Computed values

With DFT (r2SCAN), we obtain for La₅Co₂Sb in #140 a distance to the convex hull of 78 meV per atom, a cohesive energy of 4.33 eV per atom, a DOS at EF of 0.46 per eV per atom, a bare electronic specific heat coefficient γ of 8.64 mJ/(mol K²), a mass density of 6.78 g/cm^3 and an E_form (SOC) of -0.375 eV per atom.
Calculations on HoNiGe in #62 with ab initio molecular dynamics (r²SCAN, at a learned potential's melting point) yield an enthalpy of fusion from ab initio molecular dynamics of 99.9 kJ/mol, a relative volume change upon fusion of 7.9 %, a volume of the solid at the calculated melting point from ab initio molecular dynamics of 19.00 A^3/atom, an AIMD liquid density at the calculated melting point of 8.00 g/cm^3, a mean self-diffusion coefficient D of the liquid at the calculated melting temperature from ab initio molecular dynamics of 2.4 10⁻⁵ cm²/s and a N(EF) of the liquid at the calculated Tm (AIMD) of 0.62 per eV and atom.